DFT results

Ca2Pt4SnGe3 (space group P-4m2) by DFT (r2SCAN) => volume of the conventional unit cell 195.5 Å³, number of formula units Z 1
V2GaC (space group R3m) by PET-OMat-S (machine-learned potential) => cell volume (hexagonal axes) 144.0 Å³, number of formula units Z 3